r2SCAN predicts that V2RuRh (C2/m) has a mean Bader effective charge QB of V of 1.08 e, a mean Bader effective charge QB of Ru of -1.01 e and a mean Bader effective charge QB of Rh of -1.15 e.

r2SCAN gives Nd7Co6Al7 (P4/mbm) a minimum Co–Co interatomic distance of 2.34 Å, a shortest Co–Al distance of 2.51 Å, a shortest Nd–Co distance of 2.64 Å and a shortest Nd–Al distance of 3.02 Å.